crystal  space group  method  result
Nb-Ru compound Nb3Ru  Fm-3m, No. 225  MACE-MPA-0 (machine-learned potential)  cell volume V 269.9 Å³; number of formula units Z 4; volume per atom 16.87 Å³
HfZr2N  Cmc21  DFT-r2SCAN  cell volume V (16 atoms) 286.4 Å³
GaBr2I  P-1, No. 2  DFT (LDA)  cell volume V (8 atoms) 254.4 Å³
Ti2Ag2NiCuZn2  P-4m2, No. 115  vdW-DF3-opt1  cell volume V 113.9 Å³; number of formula units Z 1
ordered Mg0.5Zn0.5O  P3m1, No. 156  PET-OMAD-S+D3(BJ) (machine-learned potential)  cell volume V 139.5 Å³; number of atoms in the cell 12
CuAl2-type Pb2Au  -  SCAN  cell volume V (Z = 4) 307.3 Å³; volume per atom 25.61 Å³
ZrTiO4  Cmmm  DFT-r2SCAN  cell volume V 139.4 Å³; number of atoms in the cell 12
GaAlO3  P2/m  DFT-r2SCAN  cell volume V (10 atoms) 139.8 Å³
ordered In0.5Ga0.5P0.5Sb0.5  Pmm2, No. 25  MS0  cell volume V 109.1 Å³; number of atoms in the cell 4
Ag3VS4  P-43n  r2SCAN+rVV10  cell volume V (16 atoms) 329.1 Å³; volume per atom 20.57 Å³
BiAsTe3  R3m, No. 160  HSE06+D3  cell volume V (hexagonal axes) 460.3 Å³; number of formula units Z 3; volume per atom 30.69 Å³
Ir4AlB3  Pmmm  DFT-r2SCAN  cell volume V 183.2 Å³; number of atoms in the cell 16; volume per atom 11.45 Å³
PaS2I  Pmmn, No. 59  r2SCAN+rVV10  cell volume V 238.6 Å³; number of atoms in the cell 8
CsCl-type RbBr  Pm-3m  DFT-PBE  cell volume V 73.91 Å³; number of atoms in the cell 2; volume per atom 36.96 Å³
ordered CdSe0.5Te0.5  R-3m, No. 166  PET-MAD-S 1.6 (machine-learned potential)  cell volume V (hexagonal axes, 12 atoms) 306.4 Å³
Ru-Cu-Al compound RuCuAl4  C2/m, No. 12  DFT-r2SCAN  cell volume V 165.8 Å³; number of formula units Z 2; volume per atom 13.81 Å³
zirconium titanium nitride (Zr2Ti2N3)  R-3m, No. 166  DFT-r2SCAN  cell volume V (hexagonal axes, Z = 3) 258.5 Å³
titanium germanide (TiGe)  F-43m, No. 216  PW91  cell volume V (Z = 4) 200.7 Å³; volume per atom 25.09 Å³
orthorhombic cobalt monophosphide  -  r2SCAN+rVV10  cell volume V 89.76 Å³; number of formula units Z 4
lithium beryllium antimonide (LiBeSb)  P6_3mc, No. 186  DFT-r2SCAN  cell volume V (6 atoms) 101.6 Å³
AuPd  Pmmn  vdW-DF3-opt2  cell volume V 64.67 Å³; number of formula units Z 2
ordered TlCu3Se0.5S1.5  Cm, No. 8  DFT-HSE06  cell volume V (24 atoms) 458.2 Å³; volume per atom 19.09 Å³
Cu3SbS4  P-43m, No. 215  DFT-PBEsol  cell volume V (Z = 1) 152.1 Å³
V2MoSiO6  P1, No. 1  r2SCAN+U  cell volume V 100.0 Å³; number of atoms in the cell 10
NaBiF4  P4/mmm  SCAN  cell volume V 83.89 Å³; number of atoms in the cell 6; volume per atom 13.98 Å³
platinum palladium selenide (PtPdSe4)  P2_1/c, No. 14  optB88-vdW  cell volume V 279.3 Å³; number of formula units Z 2
zirconium titanium gallium phosphide (Zr3Ti3Ga2P)  P-62m, No. 189  DFT-r2SCAN  cell volume V 160.3 Å³; number of atoms in the cell 9
WMoCuAl5  P4/mmm  DFT-PBEsol  cell volume V 115.2 Å³; number of formula units Z 1
Ca3ZnN2O  P4/mmm, No. 123  DFT-PBEsol  cell volume V 105.3 Å³; number of formula units Z 1
In3AsSb2  Cm, No. 8  DFT-PBEsol  cell volume V (12 atoms) 302.7 Å³; volume per atom 25.22 Å³
CaLu2O4  Fd-3m  DFT (LDA)  cell volume V (56 atoms) 804.5 Å³
cesium silver yttrium fluoride (Cs2AgYF6)  Fm-3m, No. 225  DFT-HSE06  cell volume V (40 atoms) 810.4 Å³